{"compound": "rhombohedral Sb2Te3", "space_group": "R-3m", "method": "PET-MAD-S 1.6+D3(BJ) (machine-learned potential)", "unit cell volume (hexagonal axes) [Å³]": 493.3, "number of formula units Z": 3, "volume per atom [Å³]": 32.89}